Simulation summary

* Y3CrO6 (space group R-3): r²SCAN+U volume 13 Å³/atom
* Ga$_9$Pt$_2$Y$_3$ (space group Immm), neutral vacant Y site, Wyckoff 4i, x = 0, y = 0, z = 0.32, yttrium-rich growth: r2SCAN unrelaxed formation energy 3.52 eV, change of net moment 0.0 μB